Simulation summary

Formula & Space group & Functional & Result \\
\hline
Pb3 Se2 Te1 & #164 & PET-OMAD-S (machine-learned potential) & unit cell volume 180.1 Å³; number of formula units Z 1; volume per atom 30.02 Å³ \\
I4 Nb1 O1 Tl1 & #5 & r2SCAN+rVV10 & unit cell volume (Z = 2) 451.9 Å³; volume per atom 32.28 Å³ \\
Ge3 Se2 Te1 & #11 & DFT-r2SCAN & unit cell volume 302.1 Å³; number of atoms in the cell 12 \\
As2 Ca5 O2 & #46 & DFT-r2SCAN & unit cell volume (Z = 4) 796.7 Å³; volume per atom 22.13 Å³ \\
Nb1 Ni2 & #139 & DFT-HSE06 & unit cell volume (Z = 2) 77.28 Å³; volume per atom 12.88 Å³ \\
bismuth selenide chloride & #62 & DFT-PBEsol & unit cell volume (Z = 4) 332.9 Å³; volume per atom 27.74 Å³ \\
Cd1 Hg1 Se1 Te1 & #160 & DFT-PBE & unit cell volume (hexagonal axes) 401.7 Å³; number of formula units Z 3 \\
In1 Mg3 Ni2 & #227 & DFT-r2SCAN & unit cell volume (Z = 16) 1635 Å³ \\